The (110) surface plane of orthorhombic Ni4SmSi (space group Cmmm) was studied in RPBE, where its DFT (RPBE) adsorption energy for C* equals 1.68 eV, its DFT (RPBE) adsorption energy for O* equals -1.81 eV and its RPBE adsorption energy of C relative to that of O equals 3.49 eV.

The (111) surface plane of orthorhombic Ir2MgB2 (space group Fddd) was studied in RPBE, where its DFT (RPBE) adsorption energy for C* equals 2.78 eV.

The (201) surface plane of tetragonal PbPt2La2 (space group P4/mbm) was studied in RPBE, where its DFT (RPBE) adsorption energy for C* equals 3.47 eV, its DFT-RPBE CH3 adsorption energy equals 0.79 eV and its ΔE_C* − ΔE_CH3* from RPBE equals 2.68 eV.

The (010) surface plane of CrB-type IrTh was studied in RPBE, where its DFT (RPBE) adsorption energy for C* equals 3.27 eV.

Within RPBE, the (101) surface of MnP-type MoAs (space group Pnma) is found to have a DFT (RPBE) adsorption energy for C* of 2.62 eV, a DFT (RPBE) adsorption energy for O* of -0.36 eV and a RPBE adsorption energy of C relative to that of O of 2.98 eV.

Within RPBE, the (001) surface plane of monoclinic Pd2As3Se (space group P21) is found to have a DFT (RPBE) adsorption energy for C* of 3.68 eV, a DFT-RPBE CH3 adsorption energy of 0.52 eV and a ΔE_C* − ΔE_CH3* from RPBE of 3.16 eV.